DFT results

We ran r2SCAN+U on Rb2NaCoF6 (rubidium sodium cobalt fluoride) (Immm) and found that its rms displacement of Co along the a axis at 298 K is 0.088 Å, its square root of the b-axis mean-square displacement of Co at 298 K is 0.085 Å, its rms displacement of Co along c at 298 K is 0.084 Å, its rms displacement of F along the a axis at 298 K is 0.129 Å, its square root of the b-axis mean-square displacement of F at 298 K is 0.128 Å and its rms displacement of F along c at 298 K is 0.122 Å. We ran r2SCAN+U on Ba3HfV2O9 (barium hafnium vanadium oxide) (C2) and found that its rms displacement of Ba along the a axis at 298 K is 0.070 Å, its square root of the b-axis mean-square displacement of Ba at 298 K is 0.072 Å, its rms displacement of Ba along c at 298 K is 0.071 Å, its rms displacement of Hf along the a axis at 298 K is 0.054 Å, its square root of the b-axis mean-square displacement of Hf at 298 K is 0.055 Å and its rms displacement of Hf along c at 298 K is 0.054 Å. When Na2MgSiO4 (Pc) is calculated with r2SCAN, the rms displacement of Na along the a axis at 298 K is 0.122 Å, the square root of the b-axis mean-square displacement of Na at 298 K is 0.115 Å, the rms displacement of Na along c at 298 K is 0.111 Å, the rms displacement of Mg along the a axis at 298 K is 0.085 Å, the square root of the b-axis mean-square displacement of Mg at 298 K is 0.083 Å and the rms displacement of Mg along c at 298 K is 0.083 Å. We ran r2SCAN on KGaH4 (potassium gallium hydride) (Pnma) and found that its rms displacement of H along the a axis at 298 K is 0.251 Å, its square root of the b-axis mean-square displacement of H at 298 K is 0.260 Å and its rms displacement of H along c at 298 K is 0.255 Å. We ran r2SCAN on RbBF4 (Pnma) and found that its rms displacement of Rb along the a axis at 298 K is 0.149 Å, its square root of the b-axis mean-square displacement of Rb at 298 K is 0.189 Å, its rms displacement of Rb along c at 298 K is 0.158 Å, its rms displacement of B along the a axis at 298 K is 0.163 Å, its square root of the b-axis mean-square displacement of B at 298 K is 0.174 Å and its rms displacement of B along c at 298 K is 0.157 Å. We ran r2SCAN on Sr2(CN2)Cl2 (C2/m) and found that its rms displacement of Sr along the a axis at 298 K is 0.103 Å, its square root of the b-axis mean-square displacement of Sr at 298 K is 0.104 Å, its rms displacement of Sr along c at 298 K is 0.105 Å, its rms displacement of C along the a axis at 298 K is 0.091 Å, its square root of the b-axis mean-square displacement of C at 298 K is 0.103 Å and its rms displacement of C along c at 298 K is 0.103 Å. When Ti2Pd3 (Cmcm) is calculated with r2SCAN, the rms displacement of Ti along the a axis at 298 K is 0.078 Å, the square root of the b-axis mean-square displacement of Ti at 298 K is 0.080 Å, the rms displacement of Ti along c at 298 K is 0.080 Å, the rms displacement of Pd along the a axis at 298 K is 0.075 Å, the square root of the b-axis mean-square displacement of Pd at 298 K is 0.095 Å and the rms displacement of Pd along c at 298 K is 0.099 Å. When GeS2 (P4_2/nmc) is calculated with r2SCAN+rVV10, the rms displacement of Ge along c at 298 K is 0.130 Å, the rms displacement of Ge perpendicular to c at 298 K is 0.095 Å, the rms displacement of S along c at 298 K is 0.126 Å and the rms displacement of S perpendicular to c at 298 K is 0.111 Å. When YPtAs (yttrium platinum arsenide) (P6_3/mmc) is calculated with r2SCAN, the rms displacement of Y along c at 298 K is 0.080 Å, the rms displacement of Y perpendicular to c at 298 K is 0.091 Å, the rms displacement of Pt along c at 298 K is 0.112 Å, the rms displacement of Pt perpendicular to c at 298 K is 0.079 Å, the rms displacement of As along c at 298 K is 0.098 Å and the rms displacement of As perpendicular to c at 298 K is 0.074 Å. When MgZnS2 (Pna21) is calculated with r2SCAN, the rms displacement of S along the a axis at 298 K is 0.098 Å, the square root of the b-axis mean-square displacement of S at 298 K is 0.098 Å and the rms displacement of S along c at 298 K is 0.100 Å. When CoV2S4 (cobalt vanadium sulfide) (C2/m) is calculated with r2SCAN, the rms displacement of S along the a axis at 298 K is 0.076 Å, the square root of the b-axis mean-square displacement of S at 298 K is 0.075 Å and the rms displacement of S along c at 298 K is 0.071 Å. We ran r2SCAN on Lu7YO12 (lutetium yttrium oxide) (I2_12_12_1) and found that its rms displacement of O along the a axis at 298 K is 0.072 Å, its square root of the b-axis mean-square displacement of O at 298 K is 0.072 Å and its rms displacement of O along c at 298 K is 0.072 Å.